Simulation summary

formula, symmetry, case, method, "γ (r2SCAN, with SOC correction if any) [mJ/(mol K²)]"
Sc2RhIn, Fm-3m, spin-orbit: if heavy, r2SCAN with the coupling to phonons, 9.48